DFT-PBEsol predicts that SnSi₂S₃O₃ (P1) has a cell volume of 169.5 Å³ and a number of atoms in the cell of 9.
PET-OMat-S (machine-learned potential) gives Na₄Cd₂CS₂ (P4/mmm) a volume of the unit cell (Z = 1) of 193.7 Å³.
PET-MAD-S 1.6 (machine-learned potential) predicts that K₄BiSb₃S₄Se₄ (Cm) has a unit cell volume (32 atoms) of 940.0 Å³.
PET-OMat-S (machine-learned potential) predicts that WRuNiSi₃ (R3m) has a volume of the conventional unit cell (hexagonal axes, Z = 3) of 268.0 Å³ and a volume per atom of 14.89 Å³.
SevenNet-l3i5 (machine-learned potential) predicts that La₉Pd₂Pt₄ (P1) has a conventional cell volume (Z = 1) of 423.0 Å³ and a volume per atom of 28.20 Å³.
DFT-PBEsol gives BaSrCu₃O₅ (Pm) a unit cell volume (Z = 1) of 138.6 Å³ and a volume per atom of 13.86 Å³.
DFT-r2SCAN gives LuYTl₂Te₃S (Pm) a cell volume V (Z = 1) of 259.1 Å³.
r2SCAN+rVV10 gives α-molybdenum ditelluride a unit cell volume (6 atoms) of 154.7 Å³ and a volume per atom of 25.79 Å³.
r2SCAN+rVV10 predicts that Mo₂SeTe₃ (P3m1) has a unit cell volume of 145.9 Å³ and a number of atoms in the cell of 6.
MS0 predicts that CdInGaGeN₄ (I-4) has a cell volume V of 211.5 Å³ and a number of formula units Z of 2.
SevenNet-l3i5 (machine-learned potential) gives MoFe₂Pt₃ (P4/mmm) a unit-cell volume (Z = 1) of 85.69 Å³ and a volume per atom of 14.28 Å³.
PET-OMat-S (machine-learned potential) predicts that CsLiZnF₆ (P312) has a unit cell volume of 159.8 Å³ and a number of formula units Z of 1.